Compound, Symmetry, System, Method, Remark, Result
rhombohedral SnSi₅C₆, R3, -2% uniaxial strain along [0001], GFN1-xTB (tight binding), -, "hole effective mass (harmonic mean over directions) 0.988 m0; strain-induced change in total energy 6.025 meV atom⁻¹; uniaxial stress (+ tensile, − compressive) -8.360 GPa"
BP2H5, P1, -, r2SCAN+rVV10, -, theoretical direct band gap 3.50 eV
tetragonal Sc₂MgRh₄Ga, P4/mmm, -, r²SCAN, -, bulk modulus B 159 GPa
tetragonal Cs₂CaCdBi₂, P4̄m2, -, r2SCAN+rVV10, -, G-modulus 9.1 GPa; elastic modulus 23.5 GPa; Poisson's ratio (μ) 0.30; mass per unit volume 5.74 g/cm³; bulk modulus B 19.5 GPa; universal anisotropic index 1.8
rhombohedral MgAl₂Se₄, R3̄m, -, r2SCAN+rVV10, -, bulk modulus B 37 GPa
C16H16N2O5Zn, P-1, -, r2SCAN+rVV10, -, E above hull 173 meV atom⁻¹; cohesive energy 4.98 eV per atom; mass per unit volume 1.66 g/cm³
hexagonal Ta₂Ni₃Ga, P6₃/mmc, -, r²SCAN, -, absolute value of the spin moment μS at the Ta site (SOC included) 0.45 μ_B; absolute value of the spin moment μS at the Ni site (SOC included) 0.45 μ_B; total spin moment M_spin with spin–orbit coupling (SOC) 2.50 μB per formula unit
tetragonal HfZnAl₂, P4/mmm, -, r²SCAN, "metallic, and in good metals electrons carry most of the heat", electronic thermal conductivity from the Wiedemann–Franz law at 300 K 120 W/m-K; Pugh's ratio B/G 1.34; longitudinal wave velocity 5.54 km/s; transverse sound velocity 3.39 km/s; average speed of sound 3.74 km/s; Debye temperature (ΘD) 439 K; minimum lattice thermal conductivity κ_min 1.1 W/m-K
YPt2Si2, I4/mmm, -, r²SCAN, -, first-neighbor distance r(Si–Si) 2.33 Å; shortest Pt–Si bond length 2.45 Å; shortest Y–Si bond length 3.17 Å
rhombohedral Zr₄InGaC₂, R3̄m, -, PBEsol, without LO-TO splitting, highest-frequency Γ mode without LO–TO splitting 578 cm⁻¹
"amorphous La₂O₃-Nb₂O₅-B₂O₃-SiO₂-MgO (19.4 mol% B₂O₃, 8.1 mol% SiO₂, 6.6 mol% La₂O₃ and 3.5 mol% Nb₂O₅, balance MgO)", -, -, r2SCAN+rVV10, a learned potential made the glass, electronic contribution to the dielectric constant 3.01; static permittivity εs 11.1
monoclinic PtTi₄S₈, C2/m, -, r²SCAN, -, Pt 5d partial density of states at the Fermi level per eV per Pt atom 0.31; Ti 3d partial density of states at the Fermi level per eV per Ti atom 0.48; S 3p partial density of states at the Fermi level per eV per S atom 0.085
orthorhombic ZrTaMo, Imma, -, r²SCAN, -, "ε″ (interband, 0.5 eV) 71; ε″ (interband, 0.75 eV) 52; ε″ (interband, 1 eV) 40; ε″ (interband, 1.25 eV) 36; ε″ (interband, 1.5 eV) 32; ε″ (interband, 2 eV) 35"
triclinic K₂VSe₃, P1̄, -, r2SCAN+rVV10 shifted to the HSE06 gap, -, "theoretical absorption threshold measured from the band-gap energy 0.05 eV; direct absorption onset at α = 10 μm⁻¹ 2.82 eV; 589 nm absorption coefficient due to k-conserving transitions 0.00 per μm; ideal solar cell efficiency η (thickness L = 0.5 μm, direct absorption) 16.3 %"
Na2LiMoF6, Fm-3m, -, r2SCAN+D3(BJ), -, formation energy from the elements -2.83 eV per atom
rhombohedral TeS₂, R3̄m, -, HSE06, -, theoretical direct band gap 0.89 eV; bandgap calculated with spin–orbit coupling (SOC) 0.67 eV; theoretical smallest direct gap including spin–orbit coupling (SOC) 0.78 eV